Calculated properties

| crystal | functional | C66 [GPa] | experiment |
|---|---|---|---|
| hexagonal close-packed zinc | MS2 | 79.6 | C66 = 63.6 GPa (hexagonal, single crystal, 298 K) |